| compound | symmetry | functional | remark | result |
|---|---|---|---|---|
| V2SnC | R-3m | r2SCAN | - | reflectivity at 450 nm 50 %; reflectivity at 550 nm 48 %; reflectivity at 633 nm 52 %; reflectivity at 650 nm 52 % |
| AuIn2 on InAlAs2(001) | - | r2SCAN with HSE06 band edges | this method failed its lab check | φ_Bn 0.70 eV; φ_Bp 0.66 eV |
| Ba2ZnTeO6 | Fm-3m | PBEsol | - | volume 13.3 Å³ per atom |
| La5Ni2Au | I4/mcm | r2SCAN | - | bulk elastic modulus 50 GPa |